First-principles data

crystal & space group & functional & plasma frequency [eV] & RMS Fermi velocity [×10⁵ m/s] & resistivity–mean free path product (ρλ) [×10⁻¹⁶ Ω m²] & smallest principal plasma frequency [eV] & maximum Drude plasma frequency [eV] & product of bulk resistivity and mean free path (ρ$_{0λ}$) along the optimal axis [×10⁻¹⁶ Ω m²] \\
\hline
Rh$_{2}$HfGe & Cmcm & r2SCAN & 3.55 & 3.86 & 16.4 & 2.72 & 4.68 & 9.75 \\
Ba$_{2}$Pd$_{3}$Sn$_{4}$Ge & P-4m2 & r2SCAN & 3.72 & 5.28 & 20.5 & 1.73 & 4.39 & 15.1 \\
La$_{4}$NiSe$_{3}$ & P2/c & r²SCAN+rVV10 & 1.48 & 2.17 & 52.4 & 1.45 & 1.52 & 49.9 \\
Y3CuAu2 & P-3m1 & r2SCAN & 4.30 & 5.53 & 15.3 & 4.12 & 4.39 & 14.8 \\
VAl13 & C2/m & r2SCAN & 4.40 & 5.65 & 15.8 & 3.55 & 5.21 & 11.8 \\
FePd$_{6}$Ag & P4/mmm & r2SCAN & 5.77 & 4.86 & 9.36 & 5.54 & 5.88 & 8.89 \\
Mg$_{3}$Pd$_{4}$Ag & R-3m & r2SCAN & 6.00 & 7.42 & 11.3 & 5.99 & 6.02 & 11.3 \\
EuMg$_{5}$As$_{4}$ & P-3m1 & r2SCAN & 0.42 & 1.72 & 639 & 0.06 & 0.51 & 431 \\